Computed values

PET-OMat-S+D3(BJ) (machine-learned potential) run on Sn2PtS4Se2 in P3m1, #156 finished: unit cell volume (Z = 1) = 194.2 Å³
r²SCAN run on Cu3InO6 in R-3m, #166 finished: unit cell volume (hexagonal axes, 30 atoms) = 315.0 Å³
r²SCAN run on NbFe2Ru in F-43m, #216 finished: volume of the conventional unit cell = 221.3 Å³, number of atoms in the cell = 16, volume per atom = 13.83 Å³
PBE run on YAu in Pnma, #62 finished: unit cell volume (8 atoms) = 193.4 Å³
r²SCAN+rVV10 run on RbMoOCl5 in Imm2, #44 finished: cell volume V = 457.9 Å³, number of formula units Z = 2
HSE06+D3 run on RbBa2P5O15 in Pc finished: cell volume V = 677.6 Å³, number of formula units Z = 2
MACE-MPA-0 (machine-learned potential) run on BeHg4S4Se in R3m, #160 finished: volume of the conventional unit cell (hexagonal axes) = 753.6 Å³, number of atoms in the cell = 30
PBEsol run on Zr4RhCu in I422, #97 finished: unit-cell volume (12 atoms) = 224.3 Å³
LDA run on Pb6C5Ge in P3m1, #156 (remark: doubtful: this method may have relaxed the cell to another structure than the given one) finished: cell volume V = 242.8 Å³, number of atoms in the cell = 12, volume per atom = 20.23 Å³
r²SCAN+SOC run on SrCaPt2Al6 in Amm2, #38 finished: cell volume V = 403.4 Å³, number of formula units Z = 2
r²SCAN+rVV10 run on chalcopyrite cadmium silicon arsenide finished: conventional cell volume (Z = 4) = 378.1 Å³
r²SCAN+rVV10 run on IrPt2Zn5 in Pnma finished: volume of the unit cell = 441.3 Å³, number of formula units Z = 4, volume per atom = 13.79 Å³
SevenNet-0 (machine-learned potential) run on Fe5Ge2 in Ibam, #72 finished: unit-cell volume = 354.2 Å³, number of atoms in the cell = 28
r²SCAN run on Ta8Si9As7 in P4mm finished: unit cell volume = 383.3 Å³, number of atoms in the cell = 24
r²SCAN+rVV10 run on Sn3MoSe2Te6 in P3m1, #156 finished: volume of the unit cell = 339.3 Å³, number of formula units Z = 1
PET-OMAD-S (machine-learned potential) run on LaPtSi2 in R-3m, #166 finished: unit cell volume (hexagonal axes, Z = 3) = 229.0 Å³